Calculated properties

| Crystal | Space group | Functional | Spin magnetisation [T] |
|---|---|---|---|
| Cs2CrSe2S | C2/c, #15 | r²SCAN with spin–orbit coupling | 0.12 |
| Y2MnCoSi2 | P-4m2, #115 | r²SCAN with spin–orbit coupling | 0.27 |
| Co2ZnGa5 | P42/m, #84 | r²SCAN with spin–orbit coupling | 0.08 |
| CoRh2Pt3 | P21/m, #11 | r²SCAN with spin–orbit coupling | 0.65 |
| Zr6CoCu | I4/mmm | r²SCAN with spin–orbit coupling | 0.08 |
| Cr2CoRu | Pmmm, #47 | r²SCAN with spin–orbit coupling | 0.69 |
| Co4Ni15Cu | P4/mmm, #123 | r²SCAN with spin–orbit coupling | 1.02 |
| Ni12IrGe3 | P4/mmm | r²SCAN with spin–orbit coupling | 0.31 |